Simulation summary

| crystal | symmetry | system | method | remark | result |
|---|---|---|---|---|---|
| Ga3Te2Se | C2/m | sheet, 2L | LDA | - | cleavage energy 0.2 J m-2 |
| NaBrCl4 | I4/mcm | - | r²SCAN | - | formation energy -0.7 eV atom⁻¹ |
| K4Au5Bi | C2/m | - | r²SCAN | - | V/N 29 Å^3/atom |
| K2PtH6 | Fm-3m | - | r2SCAN+rVV10 | - | formation energy -0.5 eV atom⁻¹ |
| BaY2NiO5 | Immm | - | r2SCAN linear response, mean field | - | mean-field T_N from linear-response exchange constants 278 K |
| ZrAs2O7 | P21 | neutral vacant O site, oxygen-rich environment | r²SCAN | - | ΔEf 2.4 eV |
| HfNI | R-3m | - | r2SCAN+D4 | - | electron effective mass for density of states calculations 3.00 m0; minimum interband spacing to the next-higher band over near-edge electron states 1.35 eV; effective electron mass mn* in the direction of lowest mass 0.64 m0; electron effective mass in the heaviest direction 33.43 m0; vertical energy gap from the conduction band edge to the next band up 1.40 eV; density of states effective mass of holes mdh 1.66 m0 |
| Mn7Al2 | P42/mnm | - | r²SCAN | the magnetic order is undecided | total magnetic moment per atom 0.0 μB/atom |
| NaCo3O6 | Cm | - | r2SCAN+rVV10 | - | crystallographic density Dx 4.42 g/cc; ΔE vs. competing phases 22 meV per atom; cohesive energy 4.69 eV atom⁻¹ |
| ThTeO5 | Immm | - | r²SCAN | - | crystallographic density Dx 6.99 g/cc; ΔE vs. competing phases 50 meV per atom; cohesive energy 5.52 eV atom⁻¹ |
| LiF | Fm-3m | +1.5% uniaxial strain along [001] | GGA-PBEsol | - | frequency of the lowest Γ-point optical mode (negative values denote imaginary frequencies) 258.4 cm^-1 |
| NbMo2 | P-3m1 | - | PET-OMAD-S (machine-learned potential) | - | V/N 16 Å^3/atom |
| KHgP | P-6m2 | - | HSEsol | - | formation energy -0.3 eV atom⁻¹ |
| CuAl2Si2N5 | P21 | - | r²SCAN | - | crystallographic density Dx 4.04 g/cc; ΔE vs. competing phases 72 meV per atom; cohesive energy 5.62 eV atom⁻¹ |
| ThOF2 | C2/m | - | r²SCAN | - | V/N 14 Å^3/atom |
| cubic Laves phase HfZn2 | - | (001) plane strained biaxially by +1.6% | GGA-PBE | - | density of states within about 0.2 eV of the Fermi energy 1.123 states/eV per atom |